compound	symmetry	system	functional	remark	result	experiment
Ag2CdO4	I41/a	-	HLE17	doubtful	reciprocal of the direction-averaged inverse hole effective mass 6.586 mₑ	-
Ca2BiMnO6	P21/m	-	r2SCAN+U	-	critical temperature for antiferromagnetic order 49 K; magnetic ordering temperature in the mean-field approximation 77 K; TCW 36 K; magnon energy bandwidth 16 meV; fastest spin-wave speed 2.9 km s⁻¹; lowest spin-wave speed c_min 1.2 km s⁻¹	-
rhombohedral KNbO3	R3m	-	G0W0 with spin-orbit coupling	-	calculated energy gap 3.78 eV	-
C9H6Cl3NO	P21/c	-	r2SCAN+rVV10	-	mean atoms-in-molecules (AIM) charge on C 0.29 e; mean atoms-in-molecules (AIM) charge on H 0.10 e; mean atoms-in-molecules (AIM) charge on O -1.21 e; mean atoms-in-molecules (AIM) charge on N -1.33 e; mean atoms-in-molecules (AIM) charge on Cl -0.23 e	-
Sr4CaAu2O8	I4/mmm	-	r2SCAN	-	electron–LO-phonon coupling constant αe 2.90; e⁻ polaron binding energy 121 meV; electron polaron effective mass 1.3 mₑ; Fröhlich α (holes) 4.46; binding energy E_pol of a hole polaron 192 meV; polaronic hole mass 5.3 mₑ	-
Co2Be3	Cmcm	(061) face	r2SCAN	-	surface energy per unit area 2.55 J m-2	-
Li2BeH4	P21/c	-	r2SCAN	-	elastic shear modulus 18.2 GPa; E 45.2 GPa; lateral contraction ratio ν 0.24; calculated density 0.76 g/cm3; K 28.5 GPa; A^U 0.65	-
CuGe	P63/mmc	-	r2SCAN	-	a 3.796 Å; length of lattice vector c 4.892 Å; calculated density 7.410 g/cm3; average distance from each atom to its closest neighbor 2.478 Å; minimum distance between any two atoms 2.446 Å	-
Lu4Hf3O12	P-1	-	r2SCAN	-	electron m* at 7° relative to [01−1] 1.1 mₑ; electron m* at 25° relative to [1−10] 1.5 mₑ; conduction-band effective mass 28° off the bc-plane normal 3.0 mₑ	-
CuMoO4	P2/c	-	r2SCAN+U	-	ΔHf -1.54 eV atom⁻¹	CuMoO4 (P-1): formation enthalpy -226.6 kcal/mol
MgFeSb6	C2/m	-	r2SCAN+rVV10	-	maximum integrated spin magnetization within an atomic sphere 2.23 μB	-
GeSeTe	P3m1	-	r2SCAN+rVV10	-	calculated energy gap 0.00 eV	-
Sc4AsSe4	I4/m	(101) face, top layer Se, then Sc	r2SCAN	-	WF 3.84 eV	-
Ge(SO4)2	R3	-	HSE06	-	calculated direct band gap 5.02 eV; calculated band gap with SOC 5.01 eV	-
Bi3As	R3m	-	r2SCAN+rVV10	-	reflectivity (450 nm) 77 %; reflectivity (550 nm) 75 %; reflectivity (633 nm) 70 %; reflectivity (650 nm) 69 %	-
ZrAuGa	P-6m2	-	r2SCAN	-	plasma energy 2.28 eV; √⟨v_F²⟩ 3.23 ×10⁵ m/s; ρ·λ 40.0 ×10⁻¹⁶ Ω m²; lowest free-carrier plasma energy 1.94 eV; largest intraband plasma frequency 2.44 eV; best-axis ρλ 36.9 ×10⁻¹⁶ Ω m²	-
MgCo6SbAs3	P-6m2	neutral magnesium antisite on the cobalt site (MgCo) (4-fold site), simulation box of 33 atoms	PBEsol+DMFT	-	long-time d-shell moment in the paramagnet (maximum over sites) 0.336 μB; highest instantaneous on-site magnetic moment of the d electrons 1.442 μB	-
Np(PO4)F	P21/c	-	r2SCAN	-	rms displacement of Np along the a axis at 298 K 0.065 Å; u_rms(Np) along b at 298 K 0.064 Å; rms displacement of Np along c at 298 K 0.065 Å; rms displacement of P along the a axis at 298 K 0.073 Å; u_rms(P) along b at 298 K 0.061 Å; rms displacement of P along c at 298 K 0.077 Å	-
SrCaNCl	R3m	-	r2SCAN	-	ΔHf -1.74 eV atom⁻¹	-
Ca7Ge3N2	Cmmm	-	r2SCAN	-	optical dielectric constant (real part, 633 nm) 6.2; imaginary part of the dielectric constant at a wavelength of 633 nm 10	-
Mg2Rh5B2Sb	P4/mbm	-	r2SCAN	-	Im ε_inter at ħω = 3 eV 15; Im ε_inter at ħω = 5 eV 7.3	-
C30H38N4O6S2	P-1	-	r2SCAN+SOC	-	SOC-corrected r2SCAN band gap 3.46 eV	-
Na2ZnSiSe4	I-42m	-	WC	-	V/N 25.9 A^3/atom	-
C26H24CoN10O4S4	P-1	-	HSE06	-	calculated direct band gap 2.19 eV	-